First-principles data

[r2SCAN] Co2Pd2Fe (I4mm, no. 107) (remark: doubtful: it relaxed to a cell whose proportions differ from the given one's by over 8%): unit cell volume = 128.7 Å³, number of formula units Z = 2, volume per atom = 12.87 Å³
[MS0] Ta3Nb2Ag (P4/mmm, no. 123): unit cell volume (6 atoms) = 105.4 Å³
[SOGGA] Ti2AgAl3 (P2/m, no. 10): unit cell volume = 94.20 Å³, number of formula units Z = 1
[r2SCAN] Mg3SnMo6O16 (R-3m, no. 166): unit cell volume (hexagonal axes) = 962.5 Å³, number of formula units Z = 3
[HSE06] B1 silver monobromide: unit cell volume = 198.2 Å³, number of formula units Z = 4
[MACE-MPA-0 (machine-learned potential)] orthorhombic lanthanum lutetium oxide: unit cell volume (20 atoms) = 292.5 Å³
[r2SCAN] RbTa(PO4)2 (R-3, no. 148): unit cell volume (hexagonal axes, 36 atoms) = 559.1 Å³, volume per atom = 15.53 Å³
[r2SCAN+rVV10] ZrFe4Si2 (P42/mnm): unit cell volume = 184.9 Å³, number of formula units Z = 2
[r2SCAN] Ba3RaTe4 (Pm-3m, no. 221): unit cell volume (8 atoms) = 360.6 Å³, volume per atom = 45.07 Å³
[HSE06] Sr2HoTaO6 (P21/c): unit cell volume = 279.2 Å³, number of atoms in the cell = 20
[PBEsol] tantalum monosulfide (P-6m2, no. 187): unit cell volume = 30.09 Å³, number of atoms in the cell = 2
[PBEsol] TiCoBi (F-43m, no. 216): unit cell volume = 210.5 Å³, number of formula units Z = 4
[r2SCAN+rVV10] KYTe2 (R-3m): unit cell volume (hexagonal axes) = 420.5 Å³, number of formula units Z = 3
[SOGGA11] Na2ThSb2 (P-3m1, no. 164): unit cell volume (5 atoms) = 163.0 Å³, volume per atom = 32.60 Å³
[LDA] BaMg2SbBi (P3m1, no. 156): unit cell volume = 157.3 Å³, number of formula units Z = 1, volume per atom = 31.46 Å³
[r2SCAN] Rh6Pd5 (P-1): unit cell volume (11 atoms) = 157.0 Å³, volume per atom = 14.27 Å³